Simulation summary

According to PBEsol, PdCuIn4 (P4/mmm) has a cell volume (6 atoms) of 125.5 Å³.

According to r2SCAN, AlRuO4 (P21/c) has a cell volume of 117.5 Å³, a number of formula units Z of 2 and a volume per atom of 9.790 Å³.

According to PET-OMAD-S+D3(BJ) (machine-learned potential), Sn4S5Se3 (Pm) has a cell volume (12 atoms) of 265.3 Å³.

At the r2SCAN level, Mn5Co8Ge3 (I4/mmm) shows a cell volume (Z = 2) of 367.7 Å³.

According to PET-OMat-S (machine-learned potential), Cs2ThCl4IBr (Cm) has a cell volume (18 atoms) of 736.6 Å³.

At the PBE+D3(BJ) level, SbB7N8 (Cm) shows a cell volume of 364.0 Å³, a number of atoms in the cell of 32 and a volume per atom of 11.37 Å³.

According to r²SCAN+D4, GaGe3As (R-3m) has a cell volume (hexagonal axes, Z = 6) of 680.7 Å³.

At the HSEsol+SOC level, Ti2PdNi3Al2 (P-4m2) shows a cell volume of 102.5 Å³ and a number of formula units Z of 1.

At the r²SCAN+U level, MnSnTeO6 (P321) shows a cell volume of 324.5 Å³ and a number of atoms in the cell of 27.

According to PET-OMat-S (machine-learned potential), MnNiAl2 (P4/mmm) has a cell volume (4 atoms) of 50.31 Å³.

According to PBEsol, CdZnGe (Cmcm) (remark: doubtful: the cell's symmetry or starting geometry may have kept it from a lower structure) has a cell volume of 234.9 Å³, a number of formula units Z of 4 and a volume per atom of 19.57 Å³.

At the HSE06 level, Al2Ga2PAs3 (Pmm2) shows a cell volume of 178.4 Å³ and a number of atoms in the cell of 8.

According to PBE, spinel-type K2Cd(CN)4 has a cell volume of 2220 Å³ and a number of formula units Z of 8.

At the LDA level, Li9SiGe2 (Immm) shows a cell volume of 334.5 Å³ and a number of formula units Z of 2.

At the r²SCAN+U level, Ni2SiO4 (Imma) shows a cell volume of 533.7 Å³ and a number of formula units Z of 8.

At the PBEsol level, ordered Ta0.5Nb0.5O2 (Cmmm) shows a cell volume of 140.1 Å³ and a number of atoms in the cell of 12.